formula; symmetry; method; E above hull [meV/atom]; cohesive energy per atom [eV/atom]; N(EF) [per eV per atom]; γ_bare [mJ/(mol K²)]; density ρ [g/cc]; formation energy with SOC [eV/atom]
orthorhombic Y3Mg2RhIr2Zn; Amm2, orthorhombic; r2SCAN; 13; 4.82; 0.48; 10.26; 8.06; -0.698